Calculated properties

HSE06 + SOC predicts that InScS2 (R3m) has an undoped thermopower S at 600 K with relaxation time inversely proportional to the DOS of 659 uV/K and an undoped thermopower S at 900 K with relaxation time inversely proportional to the DOS of 474 uV/K.

r2SCAN + SOC gives Zn2HgS3 (Fdd2) an undoped thermopower S at 900 K with relaxation time inversely proportional to the DOS of -788 uV/K.

r2SCAN + SOC predicts that MgTiIrGa (F-43m) (remark: The undoped crystal's own electrons and holes change the coefficient by 10 μV/K or more up to 10¹⁸ per cm³ at 900 K, and the second set's often at heavier doping and lower temperature too. Those values hang on the gap, and on giving electrons and holes the same relaxation time. HSE06 gives these bands a gap of 1.49 eV) has an undoped thermopower S at 600 K with relaxation time inversely proportional to the DOS of 832 uV/K and an undoped thermopower S at 900 K with relaxation time inversely proportional to the DOS of 556 uV/K.

r2SCAN + SOC gives Th3N4 (thorium(IV) nitride) (R-3m) an undoped thermopower S at 900 K with relaxation time inversely proportional to the DOS of 194 uV/K.

r2SCAN + SOC predicts that 3R-gallium selenide has an undoped thermopower S at 900 K with relaxation time inversely proportional to the DOS of 151 uV/K.

r2SCAN + SOC predicts that GaSe2 (P-1) (remark: The undoped crystal's own electrons and holes change the coefficient by 10 μV/K or more up to 10¹⁸ per cm³ at 600 K and up to 10¹⁹ at 900 K, and the second set's often at heavier doping and lower temperature too. Those values, of which some even have their sign reversed, hang on the gap, and on giving electrons and holes the same relaxation time. r2SCAN usually makes a gap too narrow. HSE06 gives these bands a gap of 1.34 eV) has an undoped thermopower S at 600 K with relaxation time inversely proportional to the DOS of -614 uV/K and an undoped thermopower S at 900 K with relaxation time inversely proportional to the DOS of -410 uV/K.

HSE06 + SOC gives RhSi3P3 (P21) an undoped thermopower S at 900 K with relaxation time inversely proportional to the DOS of -2 uV/K.

r2SCAN + SOC predicts that AgErSi (P-62m) (remark: The undoped crystal's own electrons and holes change the coefficient by 10 μV/K or more up to 10²¹ per cm³ at 300 K, up to 10²¹ at 600 K and up to 10²¹ at 900 K, and the second set's often at heavier doping and lower temperature too. Those values, of which some even have their sign reversed, hang on the overlap, and on giving electrons and holes the same relaxation time. r2SCAN can close a real gap. In the DFT code and without spin-orbit coupling, HSE06 gives these bands no gap) has an undoped thermopower S at 300 K with relaxation time inversely proportional to the DOS of -25 uV/K, an undoped thermopower S at 600 K with relaxation time inversely proportional to the DOS of -34 uV/K and an undoped thermopower S at 900 K with relaxation time inversely proportional to the DOS of -33 uV/K.

r2SCAN + SOC predicts that Au2BaSiS4 (I222) has an undoped thermopower S at 600 K with relaxation time inversely proportional to the DOS of -539 uV/K and an undoped thermopower S at 900 K with relaxation time inversely proportional to the DOS of -373 uV/K.

HSE06 + SOC gives YPS (Pnma) an undoped thermopower S at 600 K with relaxation time inversely proportional to the DOS of -754 uV/K and an undoped thermopower S at 900 K with relaxation time inversely proportional to the DOS of -538 uV/K.

r2SCAN + SOC gives SrAg2GeS4 (I222) (remark: The undoped crystal's own electrons and holes change the coefficient by 10 μV/K or more up to 10¹⁸ per cm³ at 900 K, and the second set's often at heavier doping and lower temperature too. Those values hang on the gap, and on giving electrons and holes the same relaxation time. r2SCAN usually makes a gap too narrow. HSE06 gives these bands a gap of 1.41 eV) an undoped thermopower S at 600 K with relaxation time inversely proportional to the DOS of -406 uV/K and an undoped thermopower S at 900 K with relaxation time inversely proportional to the DOS of -217 uV/K.

r2SCAN + SOC gives half-Heusler PbAuDy (remark: The undoped crystal's own electrons and holes change the coefficient by 10 μV/K or more up to 10²⁰ per cm³ at 300 K, up to 10²⁰ at 600 K and up to 10²⁰ at 900 K, and the second set's often at heavier doping and lower temperature too. Those values, of which some even have their sign reversed, hang on the overlap, and on giving electrons and holes the same relaxation time. r2SCAN can close a real gap. In the DFT code and without spin-orbit coupling, HSE06 gives these bands no gap) an undoped thermopower S at 300 K with relaxation time inversely proportional to the DOS of 36 uV/K, an undoped thermopower S at 600 K with relaxation time inversely proportional to the DOS of 26 uV/K and an undoped thermopower S at 900 K with relaxation time inversely proportional to the DOS of 17 uV/K.

HSE06 + SOC gives BaLaAgTe2S (Cmcm) an undoped thermopower S at 900 K with relaxation time inversely proportional to the DOS of -496 uV/K.

r2SCAN + SOC gives cadmium tin phosphide chalcopyrite (remark: The undoped crystal's own electrons and holes change the coefficient by 10 μV/K or more up to 10¹⁸ per cm³ at 900 K, and the second set's often at heavier doping and lower temperature too. Those values hang on the gap, and on giving electrons and holes the same relaxation time. r2SCAN usually makes a gap too narrow. HSE06 gives these bands a gap of 1.24 eV) an undoped thermopower S at 600 K with relaxation time inversely proportional to the DOS of -692 uV/K and an undoped thermopower S at 900 K with relaxation time inversely proportional to the DOS of -449 uV/K.

r2SCAN + SOC predicts that Ga2CuAsS2 (I-4m2) (remark: The undoped crystal's own electrons and holes change the coefficient by 10 μV/K or more up to 10¹⁹ per cm³ at 600 K and up to 10¹⁹ at 900 K, and the second set's often at heavier doping and lower temperature too. Those values, of which some even have their sign reversed, hang on the gap, and on giving electrons and holes the same relaxation time. r2SCAN usually makes a gap too narrow. HSE06 gives these bands a gap of 1.14 eV) has an undoped thermopower S at 300 K with relaxation time inversely proportional to the DOS of -640 uV/K, an undoped thermopower S at 600 K with relaxation time inversely proportional to the DOS of -305 uV/K and an undoped thermopower S at 900 K with relaxation time inversely proportional to the DOS of -197 uV/K.

hybrid DFT (HSE06) gives ErTlSe2 (R-3m) an undoped thermopower S at 900 K with relaxation time inversely proportional to the DOS of 884 uV/K.

HSE06 + SOC gives RhAgS2 (R-3m) an undoped thermopower S at 900 K with relaxation time inversely proportional to the DOS of -903 uV/K.

r2SCAN + SOC predicts that Ca5Te4Se (Immm) has an undoped thermopower S at 900 K with relaxation time inversely proportional to the DOS of 62 uV/K.

r2SCAN + SOC predicts that YbMgGa4 (P-6m2) (remark: The undoped crystal's own electrons and holes change the coefficient by 10 μV/K or more up to 10²¹ per cm³ at 300 K, up to 10²¹ at 600 K and up to 10²¹ at 900 K, and the second set's often at heavier doping and lower temperature too. Those values, of which some even have their sign reversed, hang on the overlap, and on giving electrons and holes the same relaxation time. r2SCAN can close a real gap. HSE06 gives these bands no gap) has an undoped thermopower S at 300 K with relaxation time inversely proportional to the DOS of -40 uV/K, an undoped thermopower S at 600 K with relaxation time inversely proportional to the DOS of -74 uV/K and an undoped thermopower S at 900 K with relaxation time inversely proportional to the DOS of -83 uV/K.

hybrid DFT (HSE06) predicts that InCu4Dy (F-43m) has an undoped thermopower S at 300 K with relaxation time inversely proportional to the DOS of -101 uV/K, an undoped thermopower S at 600 K with relaxation time inversely proportional to the DOS of -82 uV/K and an undoped thermopower S at 900 K with relaxation time inversely proportional to the DOS of -66 uV/K.

HSE06 + SOC predicts that CuNaTe (P4/nmm) has an undoped thermopower S at 900 K with relaxation time inversely proportional to the DOS of -824 uV/K.

HSE06 + SOC predicts that In2ZnTe2S2 (P1) has an undoped thermopower S at 900 K with relaxation time inversely proportional to the DOS of -922 uV/K.

r2SCAN + SOC predicts that InAgGeTe4 (I-4) (remark: The undoped crystal's own electrons and holes change the coefficient by 10 μV/K or more up to 10¹⁸ per cm³ at 900 K, and the second set's often at heavier doping and lower temperature too. Those values hang on the gap, and on giving electrons and holes the same relaxation time. r2SCAN usually makes a gap too narrow. HSE06 gives these bands a gap of 1.10 eV) has an undoped thermopower S at 600 K with relaxation time inversely proportional to the DOS of 134 uV/K and an undoped thermopower S at 900 K with relaxation time inversely proportional to the DOS of 133 uV/K.

HSE06 + SOC gives HgCu2SiTe3Se (Cm) an undoped thermopower S at 300 K with relaxation time inversely proportional to the DOS of -655 uV/K, an undoped thermopower S at 600 K with relaxation time inversely proportional to the DOS of -425 uV/K and an undoped thermopower S at 900 K with relaxation time inversely proportional to the DOS of -319 uV/K.